Computed values

interface between crystalline NiW and a-HfSiO4 | r2SCAN with HSE06 band edges (remark: a learned potential made the glass; doubtful) | Schottky barrier Φp 4.222 eV
crystalline W on amorphous ZrO2 with 2 O/nm² between them | r2SCAN with HSE06 band edges (remark: a learned potential made the glass; doubtful) | Schottky barrier Φp 3.73 eV
Co (0001)/1L-BiOBr junction | r2SCAN+rVV10 with HSE06 band edges (remark: this method failed a lab check: a barrier's change between two contacts, against spectra) | Schottky barrier Φp 3.52 eV
interface between Pt3Be and a-HfO2 | r2SCAN with HSE06 band edges (remark: a learned potential made the glass; doubtful) | Schottky barrier Φp 3.06 eV
4H-SiC–a-Zr0.6Si0.4O1.71N0.19 interface | r2SCAN with hybrid band edges (remark: a learned potential made the glass) | hole barrier from 4H-SiC into Zr0.6Si0.4O1.71N0.19 1.942 eV
amorphous Al0.6In0.4O1.29N0.14 on 4H-SiC | r2SCAN with hybrid band edges (remark: a learned potential made the glass) | hole barrier from 4H-SiC into Al0.6In0.4O1.29N0.14 1.777 eV
AlRe on amorphous HfO2 | r2SCAN with HSE06 band edges (remark: a learned potential made the glass; doubtful) | Schottky barrier Φp 4.46 eV
interface between crystalline W3Cd and a-Al2O3 | r2SCAN with HSE06 band edges (remark: a learned potential made the glass; doubtful) | Schottky barrier Φp 4.009 eV
interface between crystalline NbC and a-Al2O3, interfacial oxygen 7 nm⁻² | r2SCAN with HSE06 band edges (remark: a learned potential made the glass; doubtful) | Schottky barrier Φp 3.692 eV
Mn3Ta on amorphous ZrO2 | r2SCAN with HSE06 band edges (remark: a learned potential made the glass; doubtful) | Schottky barrier Φp 3.766 eV